Simulation summary

HgMgSe (Hg fraction 0.5)–HgCdSe (Hg fraction 0.25) heterointerface, (001) orientation, at the in-plane lattice constant of ZnTe by HSE06 + SOC → CBO (Hg₀.₂₅Cd₀.₇₅Se − Hg₀.₅Mg₀.₅Se) -0.266 eV, VBO (Hg₀.₅Mg₀.₅Se − Hg₀.₂₅Cd₀.₇₅Se) -0.196 eV, computed band gap E_g of Hg₀.₅Mg₀.₅Se 1.37 eV, computed band gap E_g of Hg₀.₂₅Cd₀.₇₅Se 0.912 eV
In₀.₃₁₂₅Al₀.₃₁₂₅Ga₀.₃₇₅As–InP heterointerface, (110) orientation, at the in-plane lattice constant of InP by HSE06 + SOC → CBO (InP − In₀.₃₁₂₅Al₀.₃₁₂₅Ga₀.₃₇₅As) -0.006 eV, VBO (In₀.₃₁₂₅Al₀.₃₁₂₅Ga₀.₃₇₅As − InP) 0.353 eV, computed band gap E_g of In₀.₃₁₂₅Al₀.₃₁₂₅Ga₀.₃₇₅As 1.038 eV, computed band gap E_g of InP 1.384 eV
ZnCdTe (Zn fraction 0.5625)–MgTe heterointerface, (001) orientation, at the in-plane lattice constant of Zn₀.₆₂₅Cd₀.₃₇₅Te by HSE06 + SOC → CBO (MgTe − Zn₀.₅₆₂₅Cd₀.₄₃₇₅Te) 0.717 eV, VBO (Zn₀.₅₆₂₅Cd₀.₄₃₇₅Te − MgTe) 0.716 eV, computed band gap E_g of Zn₀.₅₆₂₅Cd₀.₄₃₇₅Te 1.59 eV, computed band gap E_g of MgTe 3.02 eV
Ba₀.₅Sr₀.₅ZrO₃–PbZrO₃ heterointerface, (001) orientation, at the in-plane lattice constant of Ba₀.₅Sr₀.₅ZrO₃ by a dielectric-dependent hybrid + SOC (remark: this method failed a lab check: barrier for electrons) → CBO (PbZrO₃ − Ba₀.₅Sr₀.₅ZrO₃) -1.132 eV
ZnCdSe (Zn fraction 0.5625)–HgZnSe (Hg fraction 0.125) heterointerface, (001) orientation, at the in-plane lattice constant of Zn₀.₇₅Cd₀.₂₅Se by HSE06 + SOC → CBO (Hg₀.₁₂₅Zn₀.₈₇₅Se − Zn₀.₅₆₂₅Cd₀.₄₃₇₅Se) 0.0948 eV, VBO (Zn₀.₅₆₂₅Cd₀.₄₃₇₅Se − Hg₀.₁₂₅Zn₀.₈₇₅Se) -0.0840 eV, computed band gap E_g of Zn₀.₅₆₂₅Cd₀.₄₃₇₅Se 1.79 eV, computed band gap E_g of Hg₀.₁₂₅Zn₀.₈₇₅Se 1.80 eV
InAsSb (Sb fraction 0.75)–InAlSb (In fraction 0.8125) heterointerface, (001) orientation, at the in-plane lattice constant of In₀.₈₁₂₅Al₀.₁₈₇₅Sb by HSE06 + SOC (remark: a layer has next to no gap) → CBO (In₀.₈₁₂₅Al₀.₁₈₇₅Sb − InAs₀.₂₅Sb₀.₇₅) 0.511 eV, VBO (InAs₀.₂₅Sb₀.₇₅ − In₀.₈₁₂₅Al₀.₁₈₇₅Sb) 0.014 eV, computed band gap E_g of InAs₀.₂₅Sb₀.₇₅ -0.101 eV, computed band gap E_g of In₀.₈₁₂₅Al₀.₁₈₇₅Sb 0.423 eV
Hg₀.₅Zn₀.₂₅Cd₀.₂₅Te–MgTe heterointerface, (110) orientation, at the in-plane lattice constant of MgTe by HSE06 + SOC → CBO (MgTe − Hg₀.₅Zn₀.₂₅Cd₀.₂₅Te) 1.53 eV, VBO (Hg₀.₅Zn₀.₂₅Cd₀.₂₅Te − MgTe) 0.971 eV, computed band gap E_g of Hg₀.₅Zn₀.₂₅Cd₀.₂₅Te 0.508 eV, computed band gap E_g of MgTe 3.01 eV
In0.1875Al0.8125N/AlN on AlN(10−10) by HSE06 + SOC → CBO (AlN − In₀.₁₈₇₅Al₀.₈₁₂₅N) 1.163 eV, computed band gap E_g of In₀.₁₈₇₅Al₀.₈₁₂₅N 3.780 eV, computed band gap E_g of AlN 5.635 eV